Formula  Space group  Case  Theory  Remark  Result
Sn3RhY3Ge2  P-62m  -  DFT-r2SCAN  -  principal EFG component V_zz at the Ge site -13.2 ×10²¹ V/m²; asymmetry parameter η of the Ge EFG tensor 0.00; Ge quadrupolar coupling magnitude 62.4 MHz; highest NQR transition frequency for Ge 10.4 MHz
As2SSe2  R-3m  +3% biaxial strain in the (0001) plane, other dimensions held  rVV10  -  computed smallest direct gap 0.160 eV
Cu2Pd8Te  C2/m  -  DFT-r2SCAN  -  cell volume per atom 14.9 A^3/atom
GaScO3  C2/c  -  DFT-r2SCAN  -  r2SCAN E_g w/o SOC 4.19 eV
LaSe2  I4/mmm  -  r²SCAN+rVV10  -  absorption cross section per unit volume of a small sphere in water from 400 to 700 nm 19 μm²/μm³; absorption cross section per unit volume of a small sphere in water from 700 to 1350 nm 10 μm²/μm³
SnRh2Mg4Ge  P-6m2  -  HSE12  -  near-Fermi-level density of states (DOS, window half-width ≈ 0.2 eV) 0.245 states/eV per atom
Cu3InTe4  P-4m2  (001) surface  DFT-r2SCAN  -  E_surf 0.33 J/m²
InRuNiMg  F-43m  -  DFT-r2SCAN  -  optical dielectric constant (real part, 633 nm) -4.5; ε″(633 nm) 16
Ti2Mn2Ir2ZnAl  P-4m2  -  DFT-r2SCAN  -  nearest-neighbour bond length d(Ir–Al) 2.63 Å; nearest-neighbour bond length d(Mn–Zn) 2.63 Å; nearest-neighbour bond length d(Ti–Ir) 2.63 Å; nearest-neighbour bond length d(Ti–Mn) 2.63 Å
R-3m Sr3P2O8(0001)/Pnma YScO3(110) heterojunction  -  -  r²SCAN+rVV10 with HSE06 band edges  -  valence-band offset (Sr3P2O8 minus YScO3) -1.56 eV; conduction-band offset (Sr3P2O8 minus YScO3) -0.33 eV
PdRb2P2  Cmcm  at 300 K  r²SCAN+rVV10  -  phonon thermal conductivity in the a direction inside one 100 nm grain 0.79 W/m·K; grain-interior phonon thermal conductivity parallel to b at 100 nm grain size 0.65 W/m·K; lattice contribution to the thermal conductivity along c within one grain of size 100 nm 1.5 W/m·K
NiPt2Ag  R3m  -  DFT-r2SCAN  -  colour parameter L* 83; CIELAB a* 2; CIELAB b* 5; C*_ab 6
GaYSrTe4  C2/m  -  DFT-r2SCAN  -  crystal density 4.97 g/cm^3; energy relative to competing phases 19 meV/atom; E_coh per atom 3.87 eV/atom
CuCN2  Cmcm  -  r²SCAN+rVV10  -  energy above the convex hull 288 meV/atom; E_coh per atom 5.09 eV/atom; crystal density 4.06 g/cm^3
In2MnCuSe4  I-42m  -  r²SCAN+rVV10  has imaginary modes  maximum imaginary frequency in the phonon spectrum (given as negative) -85 cm-1; frequency of the highest phonon mode 214 cm-1
WBaO4  Cmcm  electrons in the conduction band  r²SCAN with spin–orbit coupling  -  900 K Seebeck coefficient when doped to 1e+18 carriers per cubic centimeter -679 uV/K; 900 K Seebeck coefficient when doped to 1e+19 carriers per cubic centimeter -482 uV/K; 900 K Seebeck coefficient when doped to 1e+20 carriers per cubic centimeter -294 uV/K; 900 K Seebeck coefficient when doped to 1e+21 carriers per cubic centimeter -147 uV/K
MgBaP  P4/nmm  -  r²SCAN+rVV10  -  average Bader volume of Ba 43.4 Å³; average Bader volume of Mg 6.2 Å³; average Bader volume of P 40.3 Å³
Ir2MoZr3  Cmmm  -  DFT-PBEsol  -  lowest optical phonon frequency at Γ (imaginary shown as negative) 99.14 cm-1
zircon-type VYbO4  -  (110) slab, 9.9 Å film  MS-PBEl  doubtful; 4f levels left out  surface electron affinity (EA) 4.72 eV
Co4MnGe6  I-42m  -  DFT-r2SCAN  -  shear modulus of elasticity 73 GPa; E-modulus 188 GPa
C8H8AgF3N4O3S  P-1  -  r²SCAN+rVV10  -  m*_DOS (electrons) 12 m0; conduction-band effective DOS at 300 K 9.8e+20 cm^-3; ΔE to next CB 0.10 eV; hole mass 20 m0; hole density-of-states effective mass 8.9 m0; valence band effective density of states N_v at 300 K 6.6e+20 cm^-3
Fe3Cr–ZrO2 interface  -  -  DFT-r2SCAN  a learned potential made the glass  metal work function after separation from the dielectric 4.135 eV; unrelaxed W_sep 2.289 J/m²
ScAuBaTe3  P2_1/m  -  r²SCAN+rVV10 shifted to the HSE06 gap  -  RI (long-wavelength limit) 3.12; high-frequency dielectric constant 9.74; index of refraction at 589 nm 3.86; zero-frequency electronic birefringence Δn(0) 0.205; birefringence at 589 nm 0.647; energy at which direct absorption first reaches 1 per micrometre 1.01 eV
WRu3  P63/mmc  -  DFT-r2SCAN  -  near-Fermi-level density of states (DOS, window half-width ≈ 0.2 eV) 1.026 states/eV per atom
Co9Ta2Hf  P-3m1  (10-11) slab  DFT-r2SCAN  -  E_surf 2.63 J/m²
Sr2GaSiP  P21/m  Si on P's site  DFT-HSE06  further charges may be stable  donor level (1+/0) above E_v 0.33 eV; donor level (1+/0) below E_c 0.11 eV
C2/m Ni3Sn4(001)/P-4m2 InGaSb2(001) [zincblende (100)]  -  -  r²SCAN+rVV10  this method failed a lab check: work of separation  work of separation per unit area 1.20 J/m²
CrSnS3  P21/m  -  r²SCAN+rVV10  -  B_0 44 GPa
Mn3NiCu2O8  R-3m  at 300 K  r²SCAN+U  -  cubic anharmonic force as a percentage of the harmonic force at classical thermal displacements 17; percent of heat-carrying phonon scattering due to four-phonon processes 5; coherence contribution to lattice thermal conductivity in percent 9
Hf3Ir on amorphous ZrO2  -  -  DFT-r2SCAN  a learned potential made the glass  metal work function after separation from the dielectric 3.570 eV; unrelaxed W_sep 4.335 J/m²
ZrLi11As5  Cm  -  DFT-r2SCAN  -  shear modulus of elasticity 28 GPa; E-modulus 67 GPa
AlGaCoS4  P4_122  -  DFT-r2SCAN  -  n(S 3p) per atom summed over filled states 4.7; normalized first moment of the occupied S 3p projected density of states about the VBM -3.27 eV